Calculated properties

compound & space group & case & method & result \\
\hline
D022 Al₃Nb & - & - & r2SCAN-L & formation energy -0.47 eV per atom \\
Ga₅Ag₂ & R3̄m & - & r2SCAN & interband ε2 (0.5 eV) 174; interband ε2 (0.75 eV) 133; interband ε2 (1 eV) 76; interband ε2 (1.25 eV) 51; interband ε2 (1.5 eV) 38; interband ε2 (2 eV) 22 \\
CuTlSbBr₆ & C2 & antimony-121 Mössbauer spectra & r2SCAN+rVV10 & isomer shift against InSb (Sb) -9.45 mm/s; quadrupole coupling (Sb) -2.50 mm/s; field gradient Vzz (Sb) 5.71 ×10²¹ V/m²; field gradient's asymmetry (Sb) 0.03 \\
GaPd₆Hf & P4/mmm & - & r2SCAN & density 12.1 g/cm³ \\
ZnBeSi₂As₄ & I4̄ & Li incorporated on the Zn sublattice (Li(Zn)), growth conditions giving the lowest defect formation energy & r2SCAN with HSE06 band edges & formation energy with Fermi level at valence band top (charge 0) 1.14 eV; formation energy with Fermi level at valence band top (charge -1) 1.19 eV \\
U₂SbO₂ & I4/mmm & - & r2SCAN & sizes of spin moments (with spin-orbit coupling, U) 1.92 μB; sizes of spin moments (with spin-orbit coupling, Sb) 0.15 μB; net spin moment (with spin-orbit coupling) 4.77 μB per formula unit \\
RbCuFe2Br8 & C2/m & - & r2SCAN+U+rVV10 & Curie Weiss temperature -62 K \\
BiCa₃Te₄ & I4/mmm & - & r2SCAN+rVV10 & mean Bader basin volume (Ca) 15.1 Å³; mean Bader basin volume (Bi) 29.5 Å³; mean Bader basin volume (Te) 46.7 Å³ \\